First-principles data

crystal; space group; method; result
YPt6Cu6; Immm, #71; r²SCAN; mean interband ε2 from 800 to 2500 nm 48
K5MnH8; Cmmm, #65; r²SCAN; "electron density of states mass 3.0 m_e; effective density of conduction states at 300 K 1.3e+20 per cm³; distance to the next conduction band of its spin 0.15 eV; hole density of states mass 17 m_e; effective density of valence states at 300 K 1.8e+21 per cm³; distance to the next valence band of its spin 1.32 eV"